Simulation summary

When Ca$_{3}$Pt$_{4}$Ga$_{2}$ (C2/m) is calculated with r2SCAN meta-GGA, the interband ε2 (3 eV) is 7.5 and the interband ε2 (5 eV) is 5.2.

When HfPt2Cu (I4/mmm) is calculated with r2SCAN meta-GGA, the interband ε2 (3 eV) is 19 and the interband ε2 (5 eV) is 11.